First-principles data

BaZnP2O7 (barium zinc pyrophosphate) (P-1), at 600 K | r²SCAN | lattice contribution to the thermal conductivity parallel to a 1.3 W/mK | LTC along the b-axis 0.74 W/mK | phonon thermal conductivity parallel to c 1.1 W/mK
Ba2CuHgO4 (Hg1201) (P4/mmm) | r²SCAN | energy above hull (E_hull) 0.0 meV atom⁻¹ | cohesive energy 4.30 eV per atom | ρ_calc 6.87 g cm⁻³ | ΔE_f with SOC -1.835 eV per atom